Simulation summary

Task: estimate the MACE-MPA-0 (machine-learned potential) result for tetragonal CaPtAu2 (P4/mmm).
Answer: min. optical phonon freq. at Γ (imag. as negative) 77.13 1/cm

Q: What does r2SCAN+rVV10 give for rhombohedral K3Tl4AgCl8 (R-3m)?
A: The number of 3p electrons per potassium atom in filled states is 6.0, the K 3p-band center vs. VBM (occupied states) is -12.02 eV, the number of 6s electrons per thallium atom in filled states is 1.9, the Tl 6s-band center vs. VBM (occupied states) is -3.39 eV, the number of 6p electrons per thallium atom in filled states is 0.8 and the number of 4d electrons per silver atom in filled states is 9.9.

Q: What does r2SCAN give for tetragonal Ca2PdGa7 (P-4m2)?
A: The imaginary part of the interband dielectric function at 3 eV is 17 and the imaginary part of the interband dielectric function at 5 eV is 7.0.

Q: What does OFR2 give for SnAl2GeP4 (Amm2) (Amm2 order with 100% unlike pairs) (remark: doubtful: it includes the strain energy of another functional's geometry)?
A: The energy relative to the ordered Fmm2 structure is 6.794 meV per atom.

Task: estimate the r2SCAN with HSE06 band edges result for the point defect Zr_Y in gamma-yttrium disilicate (P21/c).
Answer: emission linewidth at 300 K for hole capture by the 0 charge state 0.72 eV

Task: estimate the HSE06 result for Ca2LaNi (P4mm).
Answer: average DOS within approximately ±0.2 eV of the Fermi level 0.714 states/eV per atom and mean magnitude of the group velocity on the Fermi surface 3.440 10⁵ m/s

Q: What does r2SCAN give for monoclinic Sc3AsTe2 (C2/m)?
A: The formation energy per atom is -1.44 eV per atom.

Task: estimate the r2SCAN+U result for monoclinic Lu2CuB4O10 (P21/c).
Answer: number of 2p electrons per boron atom in filled states 1.0, B 2p-band center vs. VBM (occupied states) -5.82 eV, number of 2p electrons per oxygen atom in filled states 4.9 and O 2p-band center vs. VBM (occupied states) -3.50 eV

Task: estimate the r2SCAN+rVV10 result for BaNiO3(10-10) grown on trigonal GeO2(10-10).
Answer: minimum distance across the interface d_min 1.87 Å and interface dipole -3.51 eV

Task: estimate the r2SCAN+rVV10 result for TaAs2(20-1) grown on MgAg(110).
Answer: work per unit area to separate the interface into two free surfaces 1.90 J/m², minimum distance across the interface d_min 2.56 Å and CPD 1.07 eV

Q: What does r2SCAN give for triclinic Ba3Sb2O6 (P-1)?
A: The G is 20.4 GPa, the tensile modulus is 53.1 GPa, the Poisson coefficient is 0.30, the calculated density is 5.57 g/cm3, the bulk modulus (K) is 43.6 GPa and the universal elastic anisotropy index is 1.1.

Q: What does r2SCAN give for Mn2Pt5Zn (Pbam)?
A: The average DOS within approximately ±0.4 eV of the Fermi level is 0.418 states/eV per atom, the degree of spin polarisation around E_F is 25.59 % and the highest spin moment of any atom is 4.130 Bohr magnetons.

Task: estimate the r2SCAN+rVV10 result for Hf(0001) grown on HfS2(0001).
Answer: minimum distance across the interface d_min 2.45 Å and interface dipole -0.514 eV

Task: estimate the MACE-MPA-0+D3(BJ) (machine-learned potential) result for monoclinic In6Ga2Te5SeS2 (Cm).
Answer: formation energy per atom -0.37 eV per atom

Task: estimate the r2SCAN result for monoclinic ScPt5 (C2/m).
Answer: principal component of the electric field gradient at the scandium site 0.99 ×10²¹ V/m², quadrupole asymmetry parameter for scandium 0.42, absolute value of the nuclear quadrupole coupling constant of scandium 5.29 MHz and maximum scandium nuclear quadrupole resonance (NQR) frequency 1.11 MHz

Task: estimate the r2SCAN+rVV10 result for trigonal Ni2RhTe6 (P-31m) (remark: metallic, and in good metals electrons carry most of the heat).
Answer: Pugh ratio (K/G) 2.10, longitudinal sound velocity 3.33 km/s, speed of sound (transverse waves) 1.80 km/s, Debye velocity 2.01 km/s, Debye temperature 209 K and glass limit of κ_lat 0.47 W/(m K)